When LaBiRuAlO6 in R3 is calculated with PBEsol (remark: another spin order may be lower), the magnetic moment is 1.00 μB per formula unit.